Calculated properties

Rh$_{2}$CuGa [Fm-3m] was studied in r2SCAN, where its reflectance at 450 nm equals 52 %, its reflectance at 550 nm equals 53 %, its reflectance at 633 nm equals 54 % and its reflectance at 650 nm equals 54 %.

Ca2PdAu [P4/mmm] was studied in r2SCAN, where its colour parameter L* equals 82, its CIELAB a* (+ red, − green) equals 2, its b* coordinate in CIELAB colour space equals 11 and its CIE 1976 a,b chroma equals 11.

Rb2KCdBr5 [I4/mcm] was studied in r2SCAN+rVV10, where its Rb 4p electron count per atom (filled states) equals 6.0, its DOS-weighted average of E − E$_{VBM}$ over occupied Rb 4p states equals -9.53 eV, its K 3p electron count per atom (filled states) equals 6.0, its DOS-weighted average of E − E$_{VBM}$ over occupied K 3p states equals -12.75 eV, its Cd 4d electron count per atom (filled states) equals 10 and its DOS-weighted average of E − E$_{VBM}$ over occupied Cd 4d states equals -7.62 eV.

Within r2SCAN+rVV10, InSb$_{2}$Se$_{4}$Br [C2/m] is found to have a Se 4p electron count per atom (filled states) of 4.4, a DOS-weighted average of E − E$_{VBM}$ over occupied Se 4p states of -2.36 eV, a Br 4p electron count per atom (filled states) of 5.4 and a DOS-weighted average of E − E$_{VBM}$ over occupied Br 4p states of -2.46 eV.

Within DD-r2SCANH with spin-orbit coupling, Zn2AlPN4 [I-4] is found to have a theoretical band gap of 5.12 eV.

Within r2SCAN, Ca$_{2}$SiS$_{4}$ (calcium thiosilicate) [Ama2] (remark: has imaginary modes) is found to have a frequency of the most unstable phonon mode of -36 1/cm, a phonon cut-off frequency ν$_{max}$ of 556 1/cm and a highest zone-centre LO frequency of 556 1/cm.

Within r2SCAN, Ag4(SO4)Te [P213] is found to have an electronic contribution to the dielectric constant of 6.35, an ionic contribution to the dielectric constant of 5.18, an optical refractive index of 2.52, a birefringence Δn of 0.000, a reflectance R (hν < E$_{g}$) of 0.186 and an α$_{el}$ of 25.5 Å³ per formula unit.

Within r2SCAN, Y$_{3}$Pt$_{8}$Cu [R3m] is found to have a spectral position of the reflectivity minimum of 720 nm and a reflectance at the local minimum of the reflection spectrum of 52 %.